* SrCaBr4 (P2/m): r²SCAN+D3(BJ) volume of the conventional unit cell (6 atoms) 207.7 Å³
* monoclinic germanium dioxide (GeO<sub>2</sub>) (P2<sub>1</sub>/c, no. 14): HSE06 volume of the conventional unit cell (Z = 12) 329.0 Å³
* orthorhombic germanium monosulfide (Pnma, no. 62): rev-vdW-DF2 volume of the conventional unit cell (Z = 4) 166.6 Å³
* hexagonal indium oxide (In<sub>2</sub>O<sub>3</sub>) (P6<sub>3</sub>/mmc, no. 194): r²SCAN+SOC volume of the conventional unit cell 134.1 Å³, number of atoms in the cell 10, volume per atom 13.41 Å³
* rhombohedral LiMnC<sub>2</sub>O<sub>6</sub> (R-3, no. 148): r²SCAN volume of the conventional unit cell (hexagonal axes) 275.8 Å³, number of atoms in the cell 30, volume per atom 9.193 Å³
* Nb2GeSi2As (P4mm): r²SCAN volume of the conventional unit cell (Z = 1) 97.02 Å³
* cubic intermetallic CoIn<sub>4</sub> (Im-3m, no. 229): MS0 volume of the conventional unit cell (10 atoms) 226.6 Å³
* vacancy-ordered double perovskite cesium hexachloromolybdate(IV) (Fm-3m, no. 225): LDA volume of the conventional unit cell 967.0 Å³, number of formula units Z 4
* monoclinic niobium oxytriiodide (NbOI<sub>3</sub>) (C2, no. 5): r²SCAN+rVV10 volume of the conventional unit cell 626.2 Å³, number of formula units Z 4
* cubic Ba<sub>4</sub>Te<sub>3</sub>O (Pm-3m, no. 221): PET-MAD-S 1.6+D3(BJ) (machine-learned potential) volume of the conventional unit cell (8 atoms) 311.3 Å³
* cubic Sr<sub>2</sub>AlAsO<sub>6</sub> (Fm-3m, no. 225): r²SCAN volume of the conventional unit cell (Z = 4) 429.6 Å³
* cubic sodium palladium arsenide Na<sub>4</sub>Pd<sub>7</sub>As<sub>6</sub> (Im-3m, no. 229): r²SCAN volume of the conventional unit cell (Z = 2) 588.9 Å³
* orthorhombic Ga<sub>2</sub>BAs<sub>2</sub>Sb (Imm2, no. 44): r²SCAN volume of the conventional unit cell 253.3 Å³, number of atoms in the cell 12, volume per atom 21.10 Å³
* monoclinic Rb<sub>2</sub>Pb<sub>2</sub>STe<sub>2</sub> (C2/m, no. 12): vdW-DF3-opt2 volume of the conventional unit cell (14 atoms) 563.1 Å³
* KAuSe2 (P4/mbm): r²SCAN+rVV10 volume of the conventional unit cell 215.0 Å³, number of formula units Z 2, volume per atom 26.87 Å³
* ZnLi₂GeS₄ (Pc, #7): r²SCAN volume of the conventional unit cell (Z = 2) 320.8 Å³, volume per atom 20.05 Å³
* monoclinic gallium bismuth sulfide GaBiS<sub>2</sub> (P2/c, no. 13): LDA volume of the conventional unit cell (Z = 2) 174.5 Å³
* orthorhombic intermetallic Zr<sub>6</sub>TiV<sub>3</sub>Ag<sub>2</sub> (Cmcm, no. 63): SevenNet-l3i5 (machine-learned potential) (remark: not the ground state) volume of the conventional unit cell 920.6 Å³, number of atoms in the cell 48
* rhombohedral zirconium molybdenum nitride ZrMoN<sub>2</sub> (R-3m, no. 166): PBEsol volume of the conventional unit cell (hexagonal axes, Z = 3) 128.9 Å³
* hexagonal lanthanum nickel germanide LaNiGe (P-6m2, no. 187): PET-OMat-S (machine-learned potential) volume of the conventional unit cell 63.94 Å³, number of atoms in the cell 3, volume per atom 21.31 Å³
* rhombohedral ordered CdTe<sub>0.2</sub>Se<sub>0.8</sub> (R3m, no. 160): r²SCAN+rVV10 volume of the conventional unit cell (hexagonal axes, 60 atoms) 1774 Å³
* monoclinic zirconium gallium nitride Zr<sub>2</sub>GaN (C2/m, no. 12): TM volume of the conventional unit cell 127.3 Å³, number of formula units Z 2
* cubic lithium aluminum gallium carbide Li<sub>4</sub>AlGa<sub>3</sub>C<sub>4</sub> (P-43m, no. 215): r²SCAN+D3(BJ) volume of the conventional unit cell 120.5 Å³, number of formula units Z 1, volume per atom 10.04 Å³
* HfSe3 (P21/m): r²SCAN+D3(BJ) volume of the conventional unit cell (Z = 2) 187.5 Å³
* Ni (Fm-3m): ADP (force field) volume of the conventional unit cell 43.61 Å³, number of atoms in the cell 4
* MoSi2-type Ti2Pd (I4/mmm): MS-B86bl volume of the conventional unit cell 96.10 Å³, number of formula units Z 2
* tetragonal tin mercury zinc sulfide SnHg<sub>2</sub>ZnS<sub>4</sub> (I-42m, no. 121): HSE06 volume of the conventional unit cell 414.9 Å³, number of atoms in the cell 16
* CaF2-type cobalt disilicide: r²SCAN volume of the conventional unit cell 150.1 Å³, number of formula units Z 4
* rhombohedral magnesium zirconium oxide MgZr<sub>4</sub>O<sub>8</sub> (R-3m, no. 166): MACE-MPA-0 (machine-learned potential) volume of the conventional unit cell (hexagonal axes) 548.9 Å³, number of formula units Z 3, volume per atom 14.07 Å³
* trigonal intermetallic BaSrPt<sub>2</sub>Ga<sub>2</sub> (P-3m1, no. 164): PBEsol volume of the conventional unit cell 146.4 Å³, number of formula units Z 1
* tetragonal calcium mercury zinc telluride CaHgZn<sub>2</sub>Te<sub>4</sub> (I-4, no. 82): r²SCAN volume of the conventional unit cell 540.6 Å³, number of formula units Z 2, volume per atom 33.78 Å³
* La3As2 (C2/m): r²SCAN+D3(BJ)-ATM volume of the conventional unit cell (10 atoms) 335.4 Å³, volume per atom 33.54 Å³